Sr1 Y1 Zn4 in #71 by r2SCAN → electronic density of states near the Fermi level (within about 0.2 eV) 0.665 states/eV per atom
F6 Mo1 V1 in #148, +0.75% uniaxial strain along [11-20] by r2SCAN → frequency of the lowest Γ-point optical mode (negative values denote imaginary frequencies) 125.7 1/cm
thorium diselenide in #129 by HSE06 (remark: doubtful: it includes the strain energy of another functional's geometry) → heat of formation -1.86 eV atom⁻¹
Cd1 Cu2 Se2 Si1 Te2 in #42 by HSE06 → computed smallest direct gap 1.18 eV, computed band gap with SOC 1.05 eV